Calculated properties

r²SCANh run on NiK2S2 (Ibam, orthorhombic) finished: total magnetic moment per atom = 0.00 Bohr magnetons per atom
phonons alone in r²SCAN, at 300 K run on InLaLi2 (Fm-3m, cubic) finished: r2SCAN electron mean free path at room temperature = 7.4 nm